Simulation summary

We ran DFT-r2SCAN on Zr₆C₄Sb (space group Cmcm) and found that its volume of the conventional unit cell (Z = 4) is 694.3 Å³ and its volume per atom is 15.78 Å³.

When InCrCl3 (space group C2/c) is calculated with r²SCAN+U, the cell volume V is 500.0 Å³ and the number of atoms in the cell is 20.

We ran optB88-vdW on WZrS₂Te₂ (space group P6̄m2) and found that its volume of the conventional unit cell (Z = 1) is 140.9 Å³.

When SrCaAu2As2 (space group Imm2) is calculated with r²SCAN+D3(BJ)-ATM, the volume of the conventional unit cell (24 atoms) is 557.6 Å³ and the volume per atom is 23.24 Å³.

When CaMg₂Zr₃N₆ (space group P3̄m1) is calculated with DFT-r2SCAN, the cell volume V (Z = 1) is 144.7 Å³ and the volume per atom is 12.06 Å³.

When Fe₃Al₃Te₄O₄ (space group R3m) is calculated with PET-OMat-S (machine-learned potential), the conventional cell volume (hexagonal axes) is 842.7 Å³ and the number of formula units Z is 3.

We ran DFT-r2SCAN on CrMnO4 (space group Cmcm) (remark: not the ground state) and found that its unit cell volume is 292.1 Å³ and its number of atoms in the cell is 24.

We ran BLYP on SrLa₂Te₂F₄ (space group I4/mmm) and found that its unit cell volume (Z = 2) is 408.1 Å³.

We ran WC on Ti3Fe4Ga (space group P4/mmm) and found that its volume of the conventional unit cell is 98.41 Å³ and its number of atoms in the cell is 8.

We ran DFT-r2SCAN on NiPtSi2 (space group P21/m) and found that its cell volume (8 atoms) is 108.2 Å³.

When θ-TaN is calculated with PET-OMat-S (machine-learned potential), the volume of the unit cell is 21.93 Å³, the number of formula units Z is 1 and the volume per atom is 10.96 Å³.

When Lu₂ScBi₃ (space group P6₃/mcm) is calculated with DFT-r2SCAN, the unit cell volume is 354.4 Å³ and the number of formula units Z is 2.

When BiTaO₄ (space group Pnna) is calculated with DFT-r2SCAN, the volume of the conventional unit cell (24 atoms) is 332.9 Å³ and the volume per atom is 13.87 Å³.

When LaGdI₆ (space group R3̄) is calculated with r²SCAN+rVV10, the unit cell volume (hexagonal axes) is 1147 Å³, the number of atoms in the cell is 24 and the volume per atom is 47.79 Å³.

We ran DFT-r2SCAN on Hf3NiO (space group Cmcm) and found that its cell volume is 308.4 Å³ and its number of atoms in the cell is 20.

When Mo₂Mn₂VCo (space group C2/m) is calculated with SG4, the cell volume V is 147.8 Å³ and the number of formula units Z is 2.

We ran PET-MAD-S 1.6 (machine-learned potential) on Cd₃SeTe₂ (space group P3̄m1) and found that its unit cell volume is 158.4 Å³ and its number of formula units Z is 1.

When Zr₂PtNi (space group Amm2) is calculated with DFT-r2SCAN, the unit-cell volume is 143.9 Å³ and the number of formula units Z is 2.

When Ni₆AuAg₃InSn (space group P3m1) is calculated with DFT-HSE06, the volume of the conventional unit cell is 192.3 Å³ and the number of formula units Z is 1.

We ran DFT-r2SCAN on Y₄InN₅ (space group P2/m) and found that its cell volume (20 atoms) is 296.4 Å³.

When W₄SeTe₇ (space group Pm) is calculated with DFT (LDA), the cell volume is 286.9 Å³ and the number of formula units Z is 1.

We ran DFT-r2SCAN on KHSe (space group R3m) and found that its volume of the conventional unit cell (hexagonal axes, Z = 3) is 228.2 Å³ and its volume per atom is 25.36 Å³.

When InMoN₂ (space group R3̄m) is calculated with DFT-r2SCAN, the cell volume V (hexagonal axes, 12 atoms) is 158.3 Å³ and the volume per atom is 13.19 Å³.

When Li₃Mn₂NiP₃ (space group P4/nmm) is calculated with DFT-r2SCAN, the conventional cell volume (18 atoms) is 274.1 Å³.

We ran HSE06+D3 on K₅(NO₂)(OH)₄ (space group P1) and found that its unit cell volume (Z = 1) is 231.4 Å³ and its volume per atom is 14.46 Å³.

We ran HSEsol on LaNiO₃ (space group Imma) and found that its unit cell volume is 213.7 Å³, its number of formula units Z is 4 and its volume per atom is 10.68 Å³.

We ran SCAN0 on Li₂AcAlSe₃S (space group Cm) and found that its conventional cell volume is 366.3 Å³, its number of formula units Z is 2 and its volume per atom is 22.90 Å³.

We ran r²SCAN+U on MgNiO₂ (space group R3̄m) and found that its volume of the conventional unit cell (hexagonal axes, Z = 3) is 110.5 Å³.

We ran DFT-r2SCAN on rock salt SnAs (space group Fm3̄m) and found that its cell volume V is 190.1 Å³ and its number of atoms in the cell is 8.

We ran GFN1-xTB (tight binding) on In4GaP4Bi (space group R3m) and found that its unit cell volume (hexagonal axes, 30 atoms) is 843.5 Å³.

When NaAuSnTe₂ (space group P2/c) is calculated with r²SCAN+rVV10, the volume of the unit cell is 301.8 Å³ and the number of atoms in the cell is 10.

When Li2CaCrO4 (space group I-42m) is calculated with r²SCAN+U, the volume of the unit cell is 172.6 Å³ and the number of atoms in the cell is 16.